According to DD-RSH-CAM, a Si atom occupying a vanadium lattice site (Si_{V}) in tetragonal VTa₉O₂₅ (I4̄, #82) (remark: further charges may be stable) has a (1-/0) defect level above the top of the valence band of 1.69 eV and a (1-/0) defect level below the bottom of the conduction band of 3.59 eV.
According to r2SCAN+U, monoclinic Mo₂ZnBa₃O₉ (C2, #5) has a K/μ of 2.12, a longitudinal wave speed cL of 5.82 km/s, a transverse sound velocity of 3.13 km/s, a Debye-averaged speed of sound of 3.50 km/s, a Debye temperature (ΘD) of 437 K and a minimum lattice thermal conductivity of 1.2 W/(m·K).
According to r2SCAN+rVV10, Rb2PbUSe4 (P2/m) has an electron effective mass m* of 6.10 m_0.
At the HSE06 hybrid DFT level, Mg8V5O16 (P1) shows a maximum absolute local magnetic moment on V (atomic-sphere integration) of 1.51 μB.
At the HSE06 hybrid DFT level, a N atom occupying a Se lattice site (NSe) in α-SnSe (Pnma, #62) shows a (1-/0) defect level above the top of the valence band of 0.00 eV and a (1-/0) defect level below the bottom of the conduction band of 1.05 eV.
At the HSE06 hybrid DFT level, monoclinic GaAgMg₂Te₃Se (Cc, #9) shows a total energy minus that of the Cm configuration in which 67% of pairs are unlike of 20.07 meV/atom.
According to r2SCAN+rVV10, orthorhombic InNa₂Cl₅ (Cmcm, #63) has a mass density of 2.53 g/cm^3, a decomposition energy (negative if stable) of 55 meV/atom and an atomization energy per atom of 3.19 eV/atom.
At the r2SCAN shifted to the HSE06 gap level, monoclinic CrAgTeO₆ (Cc, #9) shows a long-wavelength limit of the optical refractive index n∞ of 2.80, an ε_inf of 7.83, a 589 nm refractive index of 4.08, a long-wavelength birefringence of 0.679, a birefringence at 589 nm of 1.943 and a direct absorption onset at α = 1 μm⁻¹ of 1.87 eV.